Computed values

Rh4In3Sn (I4/mmm), 119Sn Mössbauer effect
functional: r2SCAN meta-GGA
isomer shift at Sn nuclei (CaSnO3 or SnO2 standard): 1.28 mm/s
Mössbauer quadrupole splitting of tin: 0.30 mm/s
main component Vzz of the EFG tensor at Sn: -3.59 ×10²¹ V/m²
(Vxx − Vyy)/Vzz at the Sn site: 0.00